Al2SnSiO6 in R3, #146 by GGA-PBEsol → volume of the conventional unit cell (hexagonal axes) 296.2 Å³, number of formula units Z 3
Mo2VTiN4 in P3m1, #156 by GGA-PBEsol → volume of the conventional unit cell 75.19 Å³, number of atoms in the cell 8, volume per atom 9.399 Å³
In2CS in I-42d, #122 by WC → volume of the conventional unit cell (16 atoms) 325.4 Å³
IrCu2Sr2O5 in P2/m, #10 by r²SCAN → volume of the conventional unit cell 298.0 Å³, number of atoms in the cell 20
Re4S4SeTe3 in Pm, #6 by r2SCAN+D3(BJ) → volume of the conventional unit cell 250.2 Å³, number of atoms in the cell 12
Sn6Ba in Cmcm, #63 by r²SCAN → volume of the conventional unit cell 959.1 Å³, number of atoms in the cell 28, volume per atom 34.25 Å³
Ga5In3Hg4S16 in I-4, #82 by r²SCAN → volume of the conventional unit cell 1362 Å³, number of atoms in the cell 56
full-Heusler Ru2VSi by SevenNet-0 (machine-learned potential) (remark: not the ground state) → volume of the conventional unit cell (16 atoms) 209.9 Å³